Q: What does r²SCAN+rVV10, at 300 K with vibrations give for Ti<sub>2</sub>Cd<sub>2</sub>B<sub>3</sub> (space group P-3m1)?
A: The volume at 300 K with vibrations by r2SCAN is 12.65 Å³ per atom.